Calculated properties

- SrRh$_2$B$_2$ (Fddd, No. 70), Ta replacing Sr, 1 of 8 replaced: DFT (r2SCAN) substitution energy 4.31 eV
- C$_{12}$H$_{12}$S$_4$ (P2$_1$/c, No. 14), under 1 GPa pressure: HSE06+D3(BJ) calculated band gap 2.27 eV
- cubic MgAl$_2$O$_4$(100)/cubic InP(100), fit 2: r²SCAN+rVV10 shortest distance across 2.14 Å
- Zr$_2$Pd$_2$CuAgIn$_2$ (P$\bar{4}$m2, No. 115): DFT (r2SCAN) mean interband ε2 from 800 to 2500 nm 27
- Sc$_3$Ag$_9$Zn$_2$ (Immm, No. 71): DFT (r2SCAN) interband ε2 (3 eV) 10, interband ε2 (5 eV) 5.8
- Mo2RhIr (Pmmm): DFT (PBEsol) volume 14.4 Å³ per atom
- amorphous Si:H (12 at.% H, 2.167 g/cm3): r²SCAN+rVV10 (remark: a learned potential made the glass; this method failed its lab check; its conductivities tend to be low) Allen-Feldman thermal conductivity at 300 K 0.638 W/(m K), thermal diffusivity at 300 K 0.386 mm²/s
- Cu4Zr7S16 (R3m), Zr on Cu's site, site 3a at 0 0 0.29: hybrid DFT (HSE06) (remark: further charges may be stable) transition level above valence band (+3/+2) 1.02 eV, transition level below conduction band (+3/+2) 0.07 eV, transition level above valence band (+2/+1) 1.06 eV, transition level below conduction band (+2/+1) 0.03 eV, transition level above valence band (+1/0) 1.09 eV, transition level below conduction band (+1/0) 0.00 eV